DFT results

According to RPBE, Tl2SnS3 (space group C2/m) has a unit cell volume (Z = 4) of 940.6 Å³ and a volume per atom of 39.19 Å³.